the lead copper oxide PbCuO<sub>2</sub> in Imma was studied in a study of an altermagnet's splitting in HSE06 (with r²SCAN's k-mesh correction) (remark: from a coarse k-mesh), where its HSE06-calculated average altermagnetic (AM) splitting of opposite-spin bands equals 0.044 eV.

Within HSE06, Mn2RhO6 in P42/mnm is found to have a HSE06-calculated average altermagnetic (AM) splitting of opposite-spin bands of 0.047 eV.